Calculated properties

MS-PBEl predicts that ordered ScSe0.2S0.8 (R-3m, rhombohedral) has a unit cell volume (hexagonal axes) of 556.7 Å³, a number of atoms in the cell of 30 and a volume per atom of 18.56 Å³. r2SCAN predicts that Cd4 Hf1 O8 Si1 (P2/m, monoclinic) has a unit cell volume of 168.4 Å³ and a number of atoms in the cell of 14. BEEF-vdW gives Sr3Cu2Sc2O5S2 (I4/mmm) a unit-cell volume (Z = 2) of 445.5 Å³ and a volume per atom of 15.91 Å³. r²SCAN+rVV10 gives Co3 Cu1 Ta1 W1 (R3m, rhombohedral) a unit cell volume (hexagonal axes, 18 atoms) of 227.9 Å³ and a volume per atom of 12.66 Å³. r2SCAN gives Al2B2P3As (P3m1) a cell volume V (8 atoms) of 131.8 Å³ and a volume per atom of 16.47 Å³. PBE gives CuPt-ordered Ga2PAs (R3m) a volume of the unit cell (hexagonal axes) of 267.0 Å³, a number of formula units Z of 3 and a volume per atom of 22.25 Å³. PBEsol gives C1 Hf1 N1 W1 (P3m1, trigonal) a volume of the unit cell (4 atoms) of 44.00 Å³ and a volume per atom of 11.00 Å³. PET-OMat-S (machine-learned potential) gives Mo1 Pd3 Si5 (P3m1, trigonal) a cell volume V (Z = 1) of 147.3 Å³.